Simulation summary

According to TASK, LuTeBr (space group Pmmn, No. 59) has a calculated TASK lowest direct band gap minus fundamental band gap of 0.19 eV.